First-principles data

crystal, symmetry, method, electron affinity of an isolated layer [eV], monolayer thickness t (top to bottom atomic plane) [Å], layer-to-layer distance in the crystal [Å], closest interlayer contact distance [Å]
triclinic KBiHg2Br8, No. 2, r2SCAN+rVV10, 4.25, 4.02, 6.27, 3.15